DFT results

According to r2SCAN, A15 AuV3 (Pm-3n, cubic) (in the V3Ga lattice) has a net magnetization of 0.5 Bohr magnetons per atom.

At the r²SCAN+U level, NiTaO4 (P2/c) shows an energy separation between the spin-up and spin-down valence band maxima of 0.24 eV and a width of the fully spin-polarized energy window above the CBM of 1.90 eV.